{"formula": "orthorhombic AlInGa2O4F4", "sg": "#38", "xc": "HSE06", "remark": "doubtful", "harmonic average of the effective mass of holes over crystal directions [m0]": 3.015}
{"formula": "β-lithium boron nitride", "case": "substitutional carbon on the nitrogen site, Wyckoff site 4e at 0.07, 0.56, 0.78, growth conditions giving the lowest defect formation energy", "xc": "r2SCAN with HSE06 band edges", "energy of defect formation with the Fermi level at the gap centre [eV]": 1.54}